Simulation summary

Compound & Symmetry & System & Method & Remark & Seebeck coefficient S at T = 900 K and doping concentration 1e+18 cm⁻³ [μV/K] & Seebeck coefficient S at T = 900 K and doping concentration 1e+19 cm⁻³ [μV/K] & Seebeck coefficient S at T = 900 K and doping concentration 1e+20 cm⁻³ [μV/K] & Seebeck coefficient S at T = 900 K and doping concentration 1e+21 cm⁻³ [μV/K] \\
\hline
Cs2Te2 & Pbam & electrons & r2SCAN + spin-orbit coupling & The undoped crystal's own electrons and holes change the coefficient by 10 μV/K or more up to 10¹⁸ per cm³ at 900 K, and the second set's often at heavier doping and lower temperature too. Those values hang on the gap, and on giving electrons and holes the same relaxation time. r2SCAN usually makes a gap too narrow. HSE06 gives these bands a gap of 1.74 eV & -700 & -543 & -346 & -156 \\